Calculated properties

Within DFT-r2SCAN, Gd2CoSi2 (C2/m) is found to have a 450 nm reflectance of 43 %, a 550 nm reflectance of 46 %, a 633 nm reflectance of 46 % and a 650 nm reflectance of 46 %.